Calculated properties

r2SCAN+rVV10 predicts that a-HfO2-La2O3-SiO2 (molar ratio 69.4:15.6:15) (remark: a learned potential made the glass) has a Cahill-Pohl minimum thermal conductivity at 300 K of 0.82 W/(m K), a Cahill-Pohl minimum thermal conductivity at high temperature of 0.89 W/(m K), a longitudinal speed of sound of 4.52 km/s and a transverse speed of sound of 2.34 km/s.
r2SCAN+rVV10 gives a-Si0.81Sr0.19O0.94N0.58 (remark: a learned potential made the glass) a Cahill-Pohl minimum thermal conductivity at 300 K of 1.2 W/(m K), a Cahill-Pohl minimum thermal conductivity at high temperature of 1.4 W/(m K), a longitudinal speed of sound of 6.57 km/s and a transverse speed of sound of 3.75 km/s.
r2SCAN+rVV10 predicts that a-Si0.85Al0.15O0.77N0.77 (remark: a learned potential made the glass) has a Cahill-Pohl minimum thermal conductivity at 300 K of 1.4 W/(m K), a Cahill-Pohl minimum thermal conductivity at high temperature of 1.9 W/(m K), a longitudinal speed of sound of 8.39 km/s and a transverse speed of sound of 4.86 km/s.
r2SCAN+rVV10 predicts that a-Se52Ge40Te8 (remark: a learned potential made the glass; its conductivities tend to be high) has a Cahill-Pohl minimum thermal conductivity at 300 K of 0.31 W/(m K), a Cahill-Pohl minimum thermal conductivity at high temperature of 0.31 W/(m K), a longitudinal speed of sound of 2.49 km/s and a transverse speed of sound of 1.38 km/s.
r2SCAN+rVV10 predicts that a-GeO2-In2O3-SnO2-ZnO (molar ratio 35.1:17:33.9:14) (remark: a learned potential made the glass) has a Cahill-Pohl minimum thermal conductivity at 300 K of 0.91 W/(m K), a Cahill-Pohl minimum thermal conductivity at high temperature of 1.0 W/(m K), a longitudinal speed of sound of 4.95 km/s and a transverse speed of sound of 2.54 km/s.
r2SCAN+rVV10 predicts that a-ZrO2-ZnO-HfO2-Ta2O5 (molar ratio 48.4:31.6:14.7:5.3) (remark: a learned potential made the glass) has a Cahill-Pohl minimum thermal conductivity at 300 K of 0.97 W/(m K), a Cahill-Pohl minimum thermal conductivity at high temperature of 1.1 W/(m K), a longitudinal speed of sound of 5.22 km/s and a transverse speed of sound of 2.67 km/s.
r2SCAN+rVV10 gives a-Te37As32Ge31 (remark: a learned potential made the glass; its conductivities tend to be high) a Cahill-Pohl minimum thermal conductivity at 300 K of 0.30 W/(m K), a Cahill-Pohl minimum thermal conductivity at high temperature of 0.31 W/(m K), a longitudinal speed of sound of 2.55 km/s and a transverse speed of sound of 1.39 km/s.
r2SCAN+rVV10 gives a-Al2O3-MgO-P2O5-SiO2 (molar ratio 48.8:27.2:11.2:12.8) (remark: a learned potential made the glass) a Cahill-Pohl minimum thermal conductivity at 300 K of 1.3 W/(m K), a Cahill-Pohl minimum thermal conductivity at high temperature of 1.7 W/(m K), a longitudinal speed of sound of 7.15 km/s and a transverse speed of sound of 3.98 km/s.
r2SCAN+rVV10 gives a-SiO2-TeO2 (molar ratio 50:50) (remark: a learned potential made the glass) a Cahill-Pohl minimum thermal conductivity at 300 K of 0.74 W/(m K), a Cahill-Pohl minimum thermal conductivity at high temperature of 0.79 W/(m K), a longitudinal speed of sound of 3.96 km/s and a transverse speed of sound of 2.31 km/s.
r2SCAN+rVV10 predicts that amorphous Sb27As18Se55 (remark: a learned potential made the glass; its conductivities tend to be high) has a Cahill-Pohl minimum thermal conductivity at 300 K of 0.27 W/(m K), a Cahill-Pohl minimum thermal conductivity at high temperature of 0.28 W/(m K), a longitudinal speed of sound of 2.29 km/s and a transverse speed of sound of 1.23 km/s.
r2SCAN+rVV10 gives a-La2O3-Lu2O3-Al2O3-HfO2 (molar ratio 27.1:25.4:16.9:30.5) (remark: a learned potential made the glass) a Cahill-Pohl minimum thermal conductivity at 300 K of 0.84 W/(m K), a Cahill-Pohl minimum thermal conductivity at high temperature of 0.93 W/(m K), a longitudinal speed of sound of 4.76 km/s and a transverse speed of sound of 2.45 km/s.
r2SCAN+rVV10 gives a-Bi2O3-PbO (molar ratio 51.5:48.5) (remark: a learned potential made the glass; the cells have voids) a Cahill-Pohl minimum thermal conductivity at 300 K of 0.34 W/(m K), a Cahill-Pohl minimum thermal conductivity at high temperature of 0.35 W/(m K), a longitudinal speed of sound of 2.18 km/s and a transverse speed of sound of 1.23 km/s.
r2SCAN+rVV10 gives amorphous Ge33Te45Se22 (remark: a learned potential made the glass; its conductivities tend to be high) a Cahill-Pohl minimum thermal conductivity at 300 K of 0.27 W/(m K), a Cahill-Pohl minimum thermal conductivity at high temperature of 0.27 W/(m K), a longitudinal speed of sound of 2.34 km/s and a transverse speed of sound of 1.29 km/s.
r2SCAN+rVV10 predicts that amorphous Si72H23N5 at 2.195 g/cm³ (remark: a learned potential made the glass) has a Cahill-Pohl minimum thermal conductivity at 300 K of 1.1 W/(m K), a Cahill-Pohl minimum thermal conductivity at high temperature of 1.3 W/(m K), a longitudinal speed of sound of 7.03 km/s and a transverse speed of sound of 4.04 km/s.
r2SCAN+rVV10 gives a-ZrO2-Sc2O3 (molar ratio 90.1:9.9) (remark: a learned potential made the glass) a Cahill-Pohl minimum thermal conductivity at 300 K of 1.1 W/(m K), a Cahill-Pohl minimum thermal conductivity at high temperature of 1.3 W/(m K), a longitudinal speed of sound of 6.16 km/s and a transverse speed of sound of 3.21 km/s.
r2SCAN+rVV10 gives amorphous SiO2 (remark: a learned potential made the glass) a Cahill-Pohl minimum thermal conductivity at 300 K of 1.1 W/(m K), a Cahill-Pohl minimum thermal conductivity at high temperature of 1.3 W/(m K), a longitudinal speed of sound of 6.22 km/s and a transverse speed of sound of 3.72 km/s.
r2SCAN+rVV10 predicts that amorphous Sb17Sn5Se78 (remark: a learned potential made the glass; its conductivities tend to be high) has a Cahill-Pohl minimum thermal conductivity at 300 K of 0.25 W/(m K), a Cahill-Pohl minimum thermal conductivity at high temperature of 0.25 W/(m K), a longitudinal speed of sound of 2.13 km/s and a transverse speed of sound of 1.13 km/s.
r2SCAN+rVV10 gives a-SnO2-Al2O3 (molar ratio 83:17) (remark: a learned potential made the glass) a Cahill-Pohl minimum thermal conductivity at 300 K of 1.1 W/(m K), a Cahill-Pohl minimum thermal conductivity at high temperature of 1.2 W/(m K), a longitudinal speed of sound of 5.68 km/s and a transverse speed of sound of 3.03 km/s.